DFT results

According to r2SCAN, MnPt₂Zn₂ in Cmmm, orthorhombic has an energy above hull of 77 meV/atom, a cohesive energy of 4.04 eV/atom, a states at Fermi level of 0.30 per eV per atom, an unenhanced Sommerfeld coefficient of 3.55 mJ/(mol K²), a density of 13.27 g/cm³ and a formation energy with spin-orbit coupling of -0.511 eV/atom. According to r2SCAN, Ce2S3F in Ibam has an energy above hull of 83 meV/atom, a cohesive energy of 5.58 eV/atom, a states at Fermi level of 1.65 per eV per atom, an unenhanced Sommerfeld coefficient of 23.34 mJ/(mol K²) and a density of 4.63 g/cm³. At the r2SCAN level, Fe₃Pt₁₂Cu in P4/mmm, tetragonal shows an energy above hull of 3 meV/atom, a cohesive energy of 5.64 eV/atom, a states at Fermi level of 0.71 per eV per atom, an unenhanced Sommerfeld coefficient of 26.7 mJ/(mol K²), a density of 18.26 g/cm³ and a formation energy with spin-orbit coupling of -0.240 eV/atom. According to r2SCAN, TiPt₁₂Zn₃ in P4/mmm, tetragonal has an energy above hull of 2 meV/atom, a cohesive energy of 5.36 eV/atom, a states at Fermi level of 0.75 per eV per atom, an unenhanced Sommerfeld coefficient of 28.3 mJ/(mol K²), a density of 18.1 g/cm³ and a formation energy with spin-orbit coupling of -0.506 eV/atom.